Q: What does HSE06 hybrid DFT give for Sr2Li2HfSe5 in C2/m (-0.5% biaxial strain in the (001) plane)?
A: The maximum first-shell Sr–neighbour separation r_max is 3.328 Å and the lattice strain perpendicular to the (001) planes is 0.408 %.